{"compound": "AgPtF6", "space_group": "P-1, triclinic", "method": "r2SCAN", "elastic constant (C44) [GPa]": 21.3, "elastic constant (C55) [GPa]": 17.6, "elastic constant (C66) [GPa]": 13.0, "elastic constant (C14) [GPa]": 8.5, "elastic constant (C15) [GPa]": -6.0, "elastic constant (C16) [GPa]": 1.2}